{"compound": "GdRu2B2", "space_group": "Fddd", "method": "r2SCAN", "elastic constant (C44) [GPa]": 43.2, "elastic constant (C55) [GPa]": 44.1, "elastic constant (C66) [GPa]": 92.9}
{"compound": "Sc3IrIn3Sn2", "space_group": "P-62m", "method": "r2SCAN", "elastic constant (C11) [GPa]": 138, "elastic constant (C12) [GPa]": 62.3, "elastic constant (C13) [GPa]": 49.1, "elastic constant (C33) [GPa]": 140, "elastic constant (C44) [GPa]": 49.8}
{"compound": "CuNi5S8", "space_group": "F-43m", "method": "r2SCAN", "elastic constant (C11) [GPa]": 150, "elastic constant (C12) [GPa]": 82.9, "elastic constant (C44) [GPa]": 49.5}
{"compound": "MgFeF6", "space_group": "P-1", "method": "r²SCAN+U", "elastic constant (C45) [GPa]": -1.9, "elastic constant (C46) [GPa]": -2.9, "elastic constant (C56) [GPa]": -28.1}
{"compound": "Y4Ni3Cu", "space_group": "Pmm2", "method": "r2SCAN", "elastic constant (C11) [GPa]": 96.9, "elastic constant (C12) [GPa]": 70.8, "elastic constant (C13) [GPa]": 57.2, "elastic constant (C22) [GPa]": 107, "elastic constant (C23) [GPa]": 76.1, "elastic constant (C33) [GPa]": 96.2}
{"compound": "Sr3BiMnO6", "space_group": "P2_1/c", "method": "r²SCAN+U", "elastic constant (C11) [GPa]": 182, "elastic constant (C12) [GPa]": 46.8, "elastic constant (C13) [GPa]": 62.3, "elastic constant (C22) [GPa]": 124, "elastic constant (C23) [GPa]": 49.8, "elastic constant (C33) [GPa]": 179}
{"compound": "KNdGeS4", "space_group": "P21", "method": "r²SCAN+rVV10 and r²SCAN", "elastic constant (C11) [GPa]": 70.2, "elastic constant (C12) [GPa]": 14.7, "elastic constant (C13) [GPa]": 14.2, "elastic constant (C22) [GPa]": 61.1, "elastic constant (C23) [GPa]": 10.2, "elastic constant (C33) [GPa]": 40.8}
{"compound": "Sc3NiRh", "space_group": "P21/m", "method": "r2SCAN", "elastic constant (C44) [GPa]": 29.1, "elastic constant (C55) [GPa]": 24.0, "elastic constant (C66) [GPa]": 39.9, "elastic constant (C15) [GPa]": -6.7, "elastic constant (C25) [GPa]": 2.5, "elastic constant (C35) [GPa]": 0.4}